First-principles data

Task: estimate the DFT-r2SCAN result for 119Sn Mössbauer spectroscopy of Ca8Ga2Sn [C2/m].
Answer: isomer shift at Sn nuclei (CaSnO3 or SnO2 standard) 1.91 mm/s

Q: What does r²SCAN with HSE06 band edges give for O on Sb's site in Ga2SbP [I-42d] (in the growth that favours it most) (remark: further charges may be stable)?
A: The defect formation energy at the valence band maximum (q = +1) is 2.07 eV, the defect formation energy at the valence band maximum (q = 0) is 2.81 eV and the defect formation energy at the valence band maximum (q = -1) is 3.32 eV.